Simulation summary

Crystal	Symmetry	Case	Theory	Remark	Result
Ta5Cu	P-1	-	r2SCAN+SOC	-	volume 17.1 Å^3/atom
Hf3TiNi2Pd2Ge4	Cmm2	(021)-oriented surface, spin-restricted	r²SCAN	-	E_surf 1.97 J/m^2
Ac3AgHg2	Cmmm	-	r²SCAN	-	number of 5d electrons per mercury atom in filled states 9.8; band center ε_5d − E_F of occupied Hg states -7.75 eV
rhombohedral Ni3S2(10-11) on top of tetragonal ZnGeP2(101)	-	-	r2SCAN+rVV10	this method failed a lab check: work of separation	work of separation 1.27 J/m^2
cubic AuZn(110) on top of orthorhombic Zn2PN3(100)	-	-	r2SCAN+rVV10	this method failed a lab check: work of separation	work of separation 1.82 J/m^2
VCuSi2	C2	-	r²SCAN	-	volume 12.3 Å^3/atom
Co3NiSi8	Pm-3m	-	r²SCAN	-	Re(ε) at 633 nm 3.8; imaginary part of the relative permittivity at 633 nm 4.9
calcium dihydrogen pyrophosphate	C2/c	missing oxygen atom (V_O), 8f site at (0.09, 0.24, 0.6), most favorable growth conditions for the defect	r2SCAN with HSE06 band edges	further charges may be stable	ΔE_f(q = +2) with the Fermi energy at the VBM -3.48 eV; ΔE_f(q = +1) with the Fermi energy at the VBM 0.03 eV; ΔE_f(q = 0) with the Fermi energy at the VBM 2.42 eV